DFT results

## PbZnSe$_2$ (P6$_3$mc), nanosheet, 2-layer
rev-vdW-DF2 results
energy of cleavage: 1.17 J m-2

## MoReS3Te (Pmn21), sheet, 1 layer
r2SCAN+D3(BJ)-ATM results
energy of cleavage: 0.39 J m-2

## NbSn$_2$S$_6$ (R$\bar{3}$), nanosheet, 2-layer
r2SCAN+D3(BJ) results
energy of cleavage: 0.24 J m-2

## HfSe3 (P21/m), sheet, 2 layers
HSE06+D3 results
energy of cleavage: 0.27 J m-2

## CuZnBi (Cmcm), nanosheet, 2-layer
r2SCAN+D3(BJ) results
remark: doubtful: the k-mesh, or the interpolation on it, may be too coarse
energy of cleavage: 0.45 J m-2

## YGaI (P$\bar{3}$m1), nanosheet, layer count 1
rVV10 results
energy of cleavage: 0.31 J m-2

## CoTeI (C2/m), nanosheet, 3-layer
r2SCAN+rVV10 results
energy of cleavage: 0.31 J m-2

## Zr$_2$VS$_4$Te$_2$ (Cm), nanosheet, layer count 1
rVV10 results
energy of cleavage: 0.33 J m-2

## GeC (P2/m), nanosheet, 2-layer
PET-OMat-S+D3(BJ) (machine-learned potential) results
energy of cleavage: 0.40 J m-2

## SiBiTe$_3$ (R$\bar{3}$), nanosheet, 2-layer
r2SCAN+D3(BJ) results
energy of cleavage: 0.28 J m-2

## Y$_2$O$_2$BrI (P4mm), nanosheet, 2-layer
r2SCAN+D3(BJ) results
energy of cleavage: 0.29 J m-2

## TaMoReS$_6$ (Cm), nanosheet, layer count 1
PET-OMAD-S+D3(BJ) (machine-learned potential) results
energy of cleavage: 0.88 J m-2

## Ca$_2$MnBr$_6$ (C2/m), nanosheet, layer count 1
rVV10 results
energy of cleavage: 0.22 J m-2

## ZrS$_2$ (R$\bar{3}$m), nanosheet, 2-layer
LDA results
energy of cleavage: 0.29 J m-2

## Na2UI6 (R-3), sheet, 1 layer
r2SCAN+D3(BJ) results
remark: doubtful: the reference from which the result counts may be unsound
energy of cleavage: 0.10 J m-2

## Sn$_2$Se$_3$Te (Pmn2$_1$), nanosheet, 2-layer
BEEF-vdW results
energy of cleavage: 0.19 J m-2